Computed values

1. Co3MoTi4 (P4/mmm): r2SCAN meta-GGA net moment 2.06 μB/formula unit
2. FeNiP4 (P2/m): r2SCAN meta-GGA net moment 0.00 μB/formula unit
3. Br2Cl4PuTl2 (C2/m): r2SCAN+rVV10 net moment 4.00 μB/formula unit
4. H5K2Ti (P4/mmm): HSE06 hybrid DFT net moment 0.00 μB/formula unit
5. Pt3Ag2Au4 (Cm): r2SCAN meta-GGA net moment 0.00 μB/formula unit
6. GaIrLi (P63/mmc): r2SCAN meta-GGA net moment 0.00 μB/formula unit
7. F6Na2V (P-31m): r2SCAN meta-GGA net moment 1.00 μB/formula unit
8. Ga2Mo (Fddd): PBE0 net moment 0.00 μB/formula unit